WNi2Ru intermetallic (P4/mmm) by DFT-r2SCAN => states at the Fermi level 0.63 per eV per atom
VFe6Si5 (vanadium iron silicide) (Immm) by DFT-r2SCAN => states at the Fermi level 0.14 per eV per atom